r²SCAN+SOC run on HgTe (space group F-43m, No. 216) (remark: The undoped crystal's own electrons and holes change the coefficient by 10 μV/K or more up to 10¹⁹ per cm³ at 300 K, up to 10¹⁹ at 600 K and up to 10²⁰ at 900 K, and the second set's often at heavier doping and lower temperature too. Those values, of which some even have their sign reversed, hang on the gap, and on giving electrons and holes the same relaxation time. r2SCAN can close a real gap. HSE06 gives these bands no gap) finished: thermoelectric power of the undoped crystal at 300 K = -45 μV K⁻¹, thermoelectric power of the undoped crystal at 600 K = -41 μV K⁻¹, thermoelectric power of the undoped crystal at 900 K = -38 μV K⁻¹
r²SCAN+SOC run on Cu2HgSiSe3S (space group Cm, No. 8) (remark: The undoped crystal's own electrons and holes change the coefficient by 10 μV/K or more up to 10¹⁹ per cm³ at 600 K and up to 10²⁰ at 900 K, and the second set's often at heavier doping and lower temperature too. Those values, of which some even have their sign reversed, hang on the gap, and on giving electrons and holes the same relaxation time. r2SCAN usually makes a gap too narrow. HSE06 gives these bands a gap of 1.05 eV) finished: thermoelectric power of the undoped crystal along its lowest-resistivity direction at 300 K = -297 μV K⁻¹, thermoelectric power of the undoped crystal along its lowest-resistivity direction at 600 K = -220 μV K⁻¹, thermoelectric power of the undoped crystal along its lowest-resistivity direction at 900 K = -168 μV K⁻¹, intrinsic S at T = 300 K along the principal axis with the second-largest σ = -465 μV K⁻¹, intrinsic S at T = 600 K along the principal axis with the second-largest σ = -158 μV K⁻¹, intrinsic S at T = 900 K along the principal axis with the second-largest σ = -136 μV K⁻¹
r²SCAN+SOC run on YSc2N3 (space group P-3m1) (remark: The undoped crystal's own electrons and holes change the coefficient by 10 μV/K or more up to 10¹⁹ per cm³ at 600 K and up to 10²⁰ at 900 K, and the second set's often at heavier doping and lower temperature too. Those values, of which some even have their sign reversed, hang on the gap, and on giving electrons and holes the same relaxation time. r2SCAN usually makes a gap too narrow. HSE06 gives these bands a gap of 0.90 eV) finished: Sa (undoped, 300 K) = -286 μV K⁻¹, Sa (undoped, 600 K) = -148 μV K⁻¹, Sa (undoped, 900 K) = -103 μV K⁻¹, thermoelectric power of the undoped crystal parallel to the c axis at 300 K = -271 μV K⁻¹, thermoelectric power of the undoped crystal parallel to the c axis at 600 K = -162 μV K⁻¹, thermoelectric power of the undoped crystal parallel to the c axis at 900 K = -120 μV K⁻¹
r²SCAN+SOC run on Cu4Al (space group P2_13, No. 198) (remark: The undoped crystal's own electrons and holes change the coefficient by 10 μV/K or more up to 10²¹ per cm³ at 300 K, up to 10²¹ at 600 K and up to 10²¹ at 900 K, and the second set's often at heavier doping and lower temperature too. Those values hang on the overlap, and on giving electrons and holes the same relaxation time. r2SCAN can close a real gap. HSE06 gives these bands no gap) finished: thermoelectric power of the undoped crystal at 300 K = 4 μV K⁻¹, thermoelectric power of the undoped crystal at 600 K = 4 μV K⁻¹, thermoelectric power of the undoped crystal at 900 K = 3 μV K⁻¹